| crystal | symmetry | theory | cell volume (hexagonal axes, Z = 3) [Å³] | volume per atom [Å³] |
|---|---|---|---|---|
| BaNbAs₂ | R-3m | PBEsol | 284.1 | 23.68 |